Formula  Space group  Method  Hydrostatic piezoelectric coefficient [pC/N]  Least principal strain coefficient in a field along the polar axis [pC/N]  Largest piezoelectric shear coefficient [pC/N]  Largest coupling of a shear thickness vibration [%]
β-AgI  P63mc  DFT-r2SCAN  0.9  -8.7  27.8  7.3